| crystal | symmetry | system | functional | remark | result | experiment |
|---|---|---|---|---|---|---|
| NiPdSn4 intermetallic | P4/mmm | (1 1 2) face, non-spin-polarized | r²SCAN | - | E_vac − EF 4.47 eV | - |
| MgPdPt2O6 (magnesium palladium platinum oxide) | Cmmm | V_{O} center, Wyckoff position 8p (0.21, 0.37, 0), chemical potentials set by the decomposition phases | r2SCAN with HSE06 band edges | further charges may be stable | formation energy in the 0 charge state with the Fermi level at the valence band maximum 1.27 eV; formation energy in the -1 charge state with the Fermi level at the valence band maximum 2.62 eV | - |
| CsTiF5 | Pnma | - | G0W0 with the Bethe-Salpeter equation (from r2SCAN) | - | computed optical energy gap from BSE on top of G0W0 5.76 eV; G0W0-BSE energy of the first direct exciton 5.76 eV; computed excitonic binding energy entering the optical bandgap 2.99 eV | - |
| BaLa2NiO5 (barium lanthanum nickel oxide) | I4/mcm | - | r²SCAN | - | formation energy per atom -2.92 eV atom⁻¹ | - |
| ZnGa4P4S | R3m | +1.5% biaxial strain in the (11-20) plane | GGA-PBEsol | - | lowest zone-centre optic mode frequency (negative when imaginary) 54.76 cm^-1; ⟨ε∞⟩ 9.847; static refractive index n(0) averaged over directions 3.138 | - |
| MoTc2Ga | Fm-3m | - | GGA-PBEsol | - | density ρ 10.49 g/cm3; E_hull (compound itself excluded from the hull) 96 meV/atom; D(EF) 0.80 per eV per atom | - |
| In3TiSe3S2 | Pm | - | r2SCAN+rVV10 | the magnetic order is undecided | largest atom-resolved magnetic moment 0.72 μB; magnetic polarization J 0.04 T; absolute DOS spin polarization at EF 62 % | - |
| PbAuCl6 | C2/m | - | r2SCAN+rVV10 | - | Fermi-level DOS including spin-orbit effects 0.11 per eV per atom | - |
| 2H delafossite silver aluminium oxide | - | +1% uniaxial strain parallel to [0001] | GGA-PBEsol | - | static dielectric constant 10.7 | - |
| nickel(II) perrhenate(1 1 -1) surface | C2/m | O-terminated, with O and O beneath | r2SCAN+U+rVV10 | - | μ_loc (topmost Ni atoms) 1.69 μB | - |
| lutetium monotelluride | P63/mmc | - | G0W0 from r2SCAN | - | G0W0 electron lifetime at 2 eV 3.4 fs; mean free path for inelastic scattering of 2 eV electrons at the G0W0 level 1.8 nm; mean free path for inelastic scattering of 5 eV electrons at the G0W0 level 0.5 nm | - |
| MgNi3C | Pm-3m | - | r²SCAN | - | magnetic moment at the Ni site 0.16 μB; magnetic moment at the C site 0.04 μB | - |
| La5Pt2O12 | C2/m | - | r²SCAN | - | root-mean-square displacement of La along one axis at 0 K 0.032 Å; root-mean-square displacement of Pt along one axis at 0 K 0.026 Å; root-mean-square displacement of O along one axis at 0 K 0.056 Å | - |
| LiNb2O5 | Cmcm | - | r²SCAN | - | shear elastic modulus 50.1 GPa; Young modulus 134 GPa; lateral contraction ratio ν 0.33; density ρ 4.52 g/cm3; bulk modulus (K) 128 GPa; A^U 0.50 | - |
| Sc5Rh4Zn | P4/mmm | - | r²SCAN | - | Im ε_inter at ħω = 3 eV 7.3; Im ε_inter at ħω = 5 eV 12 | - |
| chalcopyrite magnesium germanium diarsenide | - | - | AMSET without the carriers' screening of phonons (r2SCAN's bands fitted to HSE06's, with spin-orbit coupling) | - | n-type Seebeck coefficient S (10¹⁹ cm⁻³, 900 K, AMSET) -484 uV/K; electron POP scattering rate at 900 K (undoped crystal) 59.8 per ps; POP share of the total electron scattering rate at 900 K (pure crystal) 84 %; σ (AMSET, ne = 10¹⁹ cm⁻³, T = 900 K) 70 S/cm | - |
| La3Ir4Ga2 intermetallic | C2/m | - | r²SCAN | - | Drude plasma frequency 3.29 eV; vF,rms 3.92 ×10⁵ m/s; resistivity–mean free path product (ρλ) 19.1 ×10⁻¹⁶ Ω m²; min. plasma freq. 2.22 eV; largest principal plasma frequency 4.10 eV; ρ × λ (best axis) 13.7 ×10⁻¹⁶ Ω m² | - |
| YVO4 | Cmcm | - | HSE | - | computed band-gap energy 4.88 eV | YVO4 (I41/amd): band gap = 3.8 eV |
| Ti2Ru4PtAl3 | R3m | (11-20) surface, 6.4 Å film | vdW-DF2 | - | density of states N(E) averaged over approximately EF ± 0.2 eV 0.678 states/eV per atom | - |
| CsAmS2 | R-3m | - | r2SCAN+rVV10 | - | reflectance at 450 nm 17 %; reflectance at 550 nm 21 %; reflectance at 633 nm 20 %; reflectance at 650 nm 20 % | - |
| CoMnSe2 (cobalt manganese selenide) | I-42d | temperature: 300 | r²SCAN | - | proportion of heat-carrying phonon scattering due to four-phonon interactions in an r2SCAN BTE calculation at 300 K 17.6 %; thermal-conductivity-weighted median phonon mean free path at 300 K from r2SCAN BTE calculations 148.2 nm | - |
| Sn2ZnO2Cl2 | C2/m | - | r²SCAN | - | formation energy per atom -1.39 eV atom⁻¹ | - |
| HgBH4 | P42/mnm | - | r2SCAN+rVV10 | - | formation energy per atom 0.10 eV atom⁻¹ | - |
| CuPt-ordered GaAs0.5P0.5 | - | absolute temperature 600 K | r²SCAN | - | κph ∥ a 19 W/m·K; lattice contribution to the b-axis thermal conductivity 19 W/m·K; c-axis phonon thermal conductivity kph 17 W/m·K | - |